1. HfAuSi (space group Pnma, No. 62): PBEsol cell volume (12 atoms) 200.4 Å³
2. Y2Sc6Sb7As (space group Imm2, No. 44): SevenNet-l3i5 (machine-learned potential) cell volume 835.4 Å³, number of atoms in the cell 32
3. Sr2ZrSe4 (space group Cmmm, No. 65): r2SCAN cell volume 451.2 Å³, number of atoms in the cell 14, volume per atom 32.23 Å³
4. TbCo2B2 (space group I4/mmm): MACE-MPA-0 (machine-learned potential) (remark: not the ground state) cell volume (10 atoms) 119.1 Å³
5. Ni2GaOF5 (space group I41md, No. 109): r2SCAN cell volume (72 atoms) 780.5 Å³, volume per atom 10.84 Å³
6. Fe3ScO6 (space group Ia-3, No. 206): r²SCAN+U cell volume (Z = 8) 864.8 Å³
7. elemental iron (space group Fm-3m, No. 225): SevenNet-l3i5 (machine-learned potential) cell volume 42.63 Å³, number of atoms in the cell 4
8. BeZn2S3 (space group Imm2): HSE06 cell volume 214.8 Å³, number of formula units Z 2